{"formula": "Ta₄Ir₅Sb₅", "sg": "I-4, no. 82", "xc": "r²SCAN", "one-dimensional rms displacement of Ta atoms at 298 K [angstrom]": 0.056, "one-dimensional rms displacement of Ir atoms at 298 K [angstrom]": 0.059, "one-dimensional rms displacement of Sb atoms at 298 K [angstrom]": 0.064}
{"formula": "Zr₂N₂Se", "sg": "P6₃/mmc, no. 194", "xc": "GGA-PBEsol", "atomic volume [Å^3/atom]": 14.9}